First-principles data

| crystal | space group | method | remark | result |
|---|---|---|---|---|
| orthorhombic Cs2Se3 | Cmc21 | PBE | - | unit cell volume (20 atoms) 808.8 Å³ |
| In4Se3S | Pm | PET-MAD-S 1.6+D3(BJ) (machine-learned potential) | - | volume of the conventional unit cell 207.0 Å³; number of atoms in the cell 8 |
| monoclinic SbAsTe3 | C2/m | r²SCAN+D4+SOC | - | volume of the conventional unit cell 620.8 Å³; number of atoms in the cell 20 |
| orthorhombic SrCaSnO4 | Cmcm | SevenNet-l3i5 (machine-learned potential) | - | unit cell volume 414.4 Å³; number of formula units Z 4 |
| rhombohedral AsOF | R-3m | HSE06 | - | volume of the conventional unit cell (hexagonal axes) 236.0 Å³; number of atoms in the cell 18 |
| monoclinic VPSe3 (vanadium phosphorus triselenide) | C2/m | r2SCAN | - | volume of the unit cell 473.4 Å³; number of formula units Z 4 |
| B1 lithium chloride | - | LDA | - | unit cell volume (8 atoms) 122.3 Å³ |
| MgCrO3 | P-1 | r²SCAN+U | - | cell volume 98.10 Å³; number of atoms in the cell 10; volume per atom 9.810 Å³ |
| trigonal HgZn3S2Te2 | P3m1 | PET-OMat-S (machine-learned potential) | - | unit cell volume (16 atoms) 424.1 Å³ |
| orthorhombic TiCuAl4 | Amm2 | EAM (force field) | - | cell volume 193.4 Å³; number of formula units Z 2; volume per atom 16.12 Å³ |
| cubic perovskite strontium titanate | - | rigid-ion Morse (force field) | - | cell volume 60.36 Å³; number of formula units Z 1; volume per atom 12.07 Å³ |
| tetragonal TiCoAgAl | I-4m2 | LDA | - | volume of the unit cell 109.3 Å³; number of formula units Z 2; volume per atom 13.66 Å³ |
| rhombohedral Mg3Hg4Se2Te5 | R3m | PBEsol | - | volume of the unit cell (hexagonal axes) 1344 Å³; number of atoms in the cell 42 |
| tetragonal IrCo3Al4 | P4/mmm | HSE06 | - | volume of the unit cell (8 atoms) 93.64 Å³; volume per atom 11.71 Å³ |
| Ga2AlNP2 | P3m1 | SevenNet-0 (machine-learned potential) | - | unit cell volume 216.0 Å³; number of formula units Z 2 |
| cubic lithium bismuthide | - | PET-MAD-S 1.6 (machine-learned potential) | - | unit cell volume (16 atoms) 300.0 Å³ |
| CsAgCdTe2 | P21/c | r²SCAN+rVV10 | - | unit-cell volume 1330 Å³; number of atoms in the cell 40 |
| orthorhombic Ti2NbRuAl4 | Pmmm | r2SCAN | - | cell volume V 123.9 Å³; number of atoms in the cell 8 |
| trigonal Mg5Sn2Se3I8 | P-3m1 | r²SCAN+rVV10 | - | unit cell volume (Z = 1) 559.8 Å³ |
| CdZn5As4 | P-42m | PBEsol | - | volume of the unit cell (10 atoms) 208.7 Å³; volume per atom 20.87 Å³ |
| tetragonal HfZr2CrN4 | P4mm | MACE-MPA-0 (machine-learned potential) | not the ground state | cell volume 91.29 Å³; number of atoms in the cell 8 |
| hexagonal TaSiC2 | P63mc | PBE | - | volume of the unit cell (8 atoms) 99.59 Å³ |
| triclinic CH6Br3CaP | P1 | r²SCAN+rVV10 | - | unit cell volume (48 atoms) 868.8 Å³ |
| tetragonal Y5Ni2Ga | I4/mcm | r2SCAN | - | unit cell volume 757.4 Å³; number of formula units Z 4; volume per atom 23.67 Å³ |
| trigonal Mg2TeCl2 | P-3m1 | rev-vdW-DF2 | - | unit cell volume 121.3 Å³; number of atoms in the cell 5; volume per atom 24.25 Å³ |
| monoclinic MgCdO2 | C2/c | OFR2 | - | volume of the unit cell 186.9 Å³; number of formula units Z 4; volume per atom 11.68 Å³ |
| monoclinic ScY2AlO6 | C2/m | LDA | - | unit cell volume (Z = 2) 217.4 Å³ |
| tetragonal MnAgZn | P4/nmm | PET-OMat-S (machine-learned potential) | - | cell volume V 88.28 Å³; number of atoms in the cell 6 |
| WReS4 | P-6m2 | rev-vdW-DF2 | - | cell volume (6 atoms) 107.0 Å³ |
| K2Al4GeSiAs2 | P3m1 | r²SCAN+rVV10 | - | unit cell volume 239.4 Å³; number of atoms in the cell 10; volume per atom 23.94 Å³ |
| delta′-LiAl3 | Pm-3m | r2SCAN | - | volume of the conventional unit cell 63.99 Å³; number of formula units Z 1; volume per atom 16.00 Å³ |
| rhombohedral bismuth selenide | - | vdW-DF3-opt2 | - | conventional cell volume (hexagonal axes) 432.8 Å³; number of formula units Z 3; volume per atom 28.85 Å³ |